Computed values

Crystal; Space group; Case; Functional; Remark; Magnetization M [μB/atom]; lab value
Mn3P; I-4, no. 82; -; HSE06; -; 2.26; -
TiRu2Al5Si; C2, no. 5; -; r2SCAN; -; 0.00; -
cubic Laves phase YFe2; -; -; vdW-DF-cx; -; 0.96; saturation moment per atom = 0.967 μB (0 K)
TiVCr2N4; Pmm2, no. 25; at 4.5 GPa; PBEsol; doubtful; 0.41; -
Pu(HSO4)2(SO4); P-1, no. 2; -; r2SCAN+U; -; 0.22; -
CePt; Cmcm, no. 63; -; vdW-DF-cx; -; 0.28; -
manganese aluminate spinel; -; -; r2SCAN+U; -; 0.00; -
312 MAX phase Ti3GeC2; -; -; BEEF-vdW; -; 0.00; -
LaFe2AlO6; P4/mmm, no. 123; -; HSEsol; -; 0.87; -
Zr2NbSi2; P4/mbm, no. 127; -; r2SCAN; -; 0.00; -
KTbZnTe3; Cmcm; -; r2SCANh; 4f moments left out; 0.00; -
Ba3ScSn2O9; P-3m1; -; r2SCAN; -; 0.07; -
FeSe2O5; C2/c; -; r2SCAN+U; -; 0.00; -
SrNiRhGe2; I-4m2, no. 119; -; r2SCAN; -; 0.00; -
CoGe3; I4_1/acd, no. 142; -; r2SCAN; -; 0.00; -
MgZrTiB6; P6mm, no. 183; -; r2SCAN; -; 0.00; -
NiPtO3; R-3, no. 148; -; HSE06; -; 0.00; -
Mg4VO5; I4/m, no. 87; -; HSE06; -; 0.00; -
HfTiTaFe; Fmmm; -; PBEsol; doubtful: it relaxed to a cell whose proportions differ from the given one's by over 8%; 0.11; -
TlSe2Cl6; C2/c; -; r2SCAN+rVV10; -; 0.11; -
Fe7GaAl4; P-3m1, no. 164; -; HSE06; -; 1.50; -
NaCaP; P-62m, no. 189; -; r2SCAN; -; 0.00; -
MnPt6In; P4/mmm; +3.6% shear strain between [110] and [001]; WC; -; 0.51; -
AgCu3F7; C2/m, no. 12; -; r2SCAN+U; -; 0.00; -
Cr4Ni15Ga; P4/mmm, no. 123; -; r2SCAN; -; 0.39; -
AlMoBr7; Pc, no. 7; -; r2SCAN+U+rVV10; -; 0.22; -
Fe3Tl2B2; Cmmm; -; SCAN+rVV10; -; 0.84; -
Na2MnPa2Se6; C2/m, no. 12; -; r2SCAN+rVV10; -; 0.00; -
La6PtBi2; P-62m, no. 189; -; r2SCAN+rVV10; -; 0.11; -
PdIn3; Pnma, no. 62; -; r2SCAN; -; 0.00; -
FeNi5; P2/m, no. 10; -; optB86b-vdW; -; 0.98; -
CrN2 (chromium dinitride); P-6m2, no. 187; (11-20)-oriented surface, 8.0 Å film; PBEsol; -; 0.22; -